Simulation summary

We ran r²SCAN+rVV10 on HgCd35Te28Se8 in P-4m2 and found that its total spin moment is 0.00 μB/formula unit.

When AlReSi in Fdd2 is calculated with r2SCAN, the total spin moment is 0.00 μB per formula unit.

We ran r2SCAN on Y$_{5}$N in R-3m and found that its magnetic moment per formula unit is 0.62 μB.

When Ni$_{3}$LiO$_{2}$F$_{6}$ in P2$_{1}$/c is calculated with PBE+U (remark: another spin order may be lower), the net moment is 6.98 μB/formula unit.